DFT results

When AuZn2Pd (space group No. 123) is calculated with DFT-PBEsol, the unit cell volume is 58.09 Å³ and the number of atoms in the cell is 4.
We ran TPSS on NbN (space group Fm-3m) and found that its unit cell volume is 88.48 Å³ and its number of atoms in the cell is 8.
We ran r²SCAN+U on V2MoO7 (space group Pa-3) and found that its cell volume V is 662.4 Å³ and its number of formula units Z is 4.
When La2Pd4Pt2In (space group No. 12) is calculated with PET-OMat-S (machine-learned potential), the unit cell volume is 367.4 Å³ and the number of atoms in the cell is 18.
We ran DFT-r2SCAN on TiAl2 (space group No. 181) and found that its cell volume V (Z = 3) is 149.8 Å³.
We ran DFT-PBEsol on CaMnF4 (space group No. 140) and found that its unit cell volume is 303.3 Å³ and its number of formula units Z is 4.
When MgGa2Te4 (space group No. 7) is calculated with r²SCAN+rVV10, the unit-cell volume is 446.6 Å³ and the number of atoms in the cell is 14.
When sodium arsenide (space group No. 225) is calculated with DFT-PBEsol, the unit cell volume is 353.9 Å³ and the number of formula units Z is 4.
When zinc-blende BP (space group F-43m) is calculated with r²SCAN+D3(BJ), the unit-cell volume is 92.37 Å³ and the number of formula units Z is 4.
We ran DFT-r2SCAN on In8N2AsP3Sb2 (space group No. 5) and found that its cell volume is 797.3 Å³ and its number of atoms in the cell is 32.
When CaMnN2 (space group No. 43) is calculated with DFT-r2SCAN, the volume of the conventional unit cell (32 atoms) is 400.6 Å³ and the volume per atom is 12.52 Å³.
When ZnS (space group P63mc) is calculated with SevenNet-0 (machine-learned potential), the unit cell volume is 566.9 Å³, the number of atoms in the cell is 28 and the volume per atom is 20.25 Å³.